Simulation summary

Within r2SCAN meta-GGA, Cd2HgS2Te (#8) is found to have a unit-cell volume (12 atoms) of 343.4 Å³ and a volume per atom of 28.62 Å³.
Within r2SCAN meta-GGA, La2AlMoO6 (#14) is found to have a volume of the conventional unit cell of 241.8 Å³ and a number of atoms in the cell of 20.
Within r²SCAN+rVV10, AgAsS2 (P21/c) is found to have a conventional cell volume (16 atoms) of 373.1 Å³.
Co4SbAs3S4 (#1) was studied in DFT (PBEsol), where its unit cell volume (Z = 1) equals 172.8 Å³.
NbGa (#11) was studied in rMS-RPBEl, where its unit cell volume (Z = 2) equals 65.65 Å³ and its volume per atom equals 16.41 Å³.
Within r2SCAN meta-GGA, Bi2MgS4 (#12) is found to have a unit cell volume (Z = 2) of 369.5 Å³.
Within r2SCAN meta-GGA, Pd3Au4Zn (C2/m) is found to have a cell volume V (Z = 2) of 256.6 Å³.
Pt2Hf7N6 (#164) was studied in r2SCAN meta-GGA, where its cell volume (15 atoms) equals 193.4 Å³ and its volume per atom equals 12.89 Å³.
Within r2SCAN meta-GGA, Zr2Rh (#70) is found to have a cell volume V (48 atoms) of 951.4 Å³.
CsKIn2O2 (P1) was studied in r2SCAN meta-GGA, where its unit-cell volume equals 155.7 Å³ and its number of atoms in the cell equals 6.
Au3CuAg2 (#12) was studied in r2SCAN meta-GGA, where its unit cell volume (12 atoms) equals 197.7 Å³.
GaBN2 (#115) was studied in DFT (PBEsol), where its cell volume equals 33.43 Å³ and its number of atoms in the cell equals 4.
Mg2MoPt3 (P4/mmm) was studied in r2SCAN meta-GGA, where its volume of the conventional unit cell equals 92.23 Å³, its number of formula units Z equals 1 and its volume per atom equals 15.37 Å³.
Within r2SCAN meta-GGA, Zr3Ni4As4 (#71) is found to have a unit cell volume (Z = 2) of 333.1 Å³.
Ti3MoN2 (C2) was studied in DFT (PBEsol), where its unit-cell volume equals 146.2 Å³ and its number of atoms in the cell equals 12.
Within PET-MAD-S 1.6 (machine-learned potential), Ru2N (#58) is found to have a cell volume (Z = 2) of 69.28 Å³ and a volume per atom of 11.55 Å³.
AgSrAs (#129) was studied in r2SCAN meta-GGA, where its conventional cell volume equals 147.2 Å³ and its number of formula units Z equals 2.
GaAlN2 (P4/nmm) was studied in SG4, where its unit cell volume (8 atoms) equals 70.57 Å³ and its volume per atom equals 8.821 Å³.
Within r²SCAN+D3, rock-salt RbI (Fm-3m) is found to have a unit cell volume of 393.3 Å³ and a number of formula units Z of 4.
Within DFT (PBEsol), FePd3Cu3Al (P-4m2) is found to have a volume of the conventional unit cell of 103.7 Å³, a number of formula units Z of 1 and a volume per atom of 12.96 Å³.
Within spline MEAM (force field), bcc titanium is found to have a conventional cell volume (2 atoms) of 35.02 Å³ and a volume per atom of 17.51 Å³.
Within PET-OMAD-S (machine-learned potential), ZrAuZn4 (#191) is found to have a volume of the conventional unit cell (6 atoms) of 93.55 Å³ and a volume per atom of 15.59 Å³.
K2PdCl3Br (#38) was studied in vdW-DF-cx, where its cell volume (14 atoms) equals 410.4 Å³ and its volume per atom equals 29.31 Å³.
Within BLYP, wolframite nickel(II) tungstate is found to have a conventional cell volume (Z = 2) of 135.2 Å³.